Task: estimate the DFT (r2SCAN) result for In2ZnZrN4 (Pm).
Answer: ⟨d⟩ from the Zr site to its 4 NNs 2.088 Å